Calculated properties

Q: What does DFT (r2SCAN) give for rhombohedral Rh9LaSr2 (R-3m)?
A: The principal EFG component V_zz at the Sr site is 0.18 ×10²¹ V/m², the asymmetry parameter of the electric field gradient at Sr is 0.00, the magnitude of C_Q(Sr) is 1.34 MHz, the maximum strontium nuclear quadrupole resonance (NQR) frequency is 0.224 MHz, the principal EFG component V_zz at the La site is 9.67 ×10²¹ V/m² and the asymmetry parameter of the electric field gradient at La is 0.00.